Simulation summary

## CaGa4O7(100) covered by LiPd(10-11)
r2SCAN+rVV10 results
remark: this method failed a lab check: work of separation
separation work: 2.40 J/m²

## YTe (P63/mmc)
r2SCAN+rVV10 results
magnitude of the Y spin magnetic moment with spin-orbit coupling: 0.24 Bohr magnetons

## AgSbO3 (Fd-3m)
r2SCAN + spin-orbit coupling results
remark: The undoped crystal's own electrons and holes change the coefficient by 10 μV/K or more up to 10¹⁸ per cm³ at 600 K and up to 10¹⁹ at 900 K, and the second set's often at heavier doping and lower temperature too. Those values, of which some even have their sign reversed, hang on the gap, and on giving electrons and holes the same relaxation time. r2SCAN usually makes a gap too narrow. HSE06 gives these bands a gap of 2.00 eV; The holes are so heavy that they may hop rather than move in bands, which the calculation assumes
electrical conductivity per relaxation time σ/τ of the undoped material at 600 K: 0.0046 ×10¹⁸ per Ω m s
electrical conductivity per relaxation time σ/τ of the undoped material at 900 K: 0.13 ×10¹⁸ per Ω m s

## PtIr3La8Te4 (R-3m)
r2SCAN+rVV10 results
L*: 66
a* coordinate in CIELAB color space: -1
b* value: -9
chroma C*: 9

## AlIn2P2As (Cm)
DFT (r2SCAN) results
calculated band gap: 1.39 eV

## CoLi2Sr2O2S2 (I4/mmm)
DFT (PBEsol) results
crystal density: 4.124 g cm⁻³
mean nearest-neighbour (NN) spacing: 2.278 Å
unit-cell parameter a: 3.813 Å
c-axis lattice parameter: 19.07 Å
Li-site bond length averaged over the 4 nearest neighbours: 2.403 Å

## Y7LuC3N (R3m), at 4.5 GPa
hybrid DFT (HSE06) results
calculated band gap: 0.00 eV

## Na2UO9P2 (Pna2_1), Na vacancy, 4a position with (x, y, z) = (0.03, 0.02, 0)
hybrid DFT (HSE06) results
remark: further charges may be stable
charge-state transition level (0/−) referenced to the VBM: 0.72 eV
charge-state transition level (0/−) under the CBM: 3.59 eV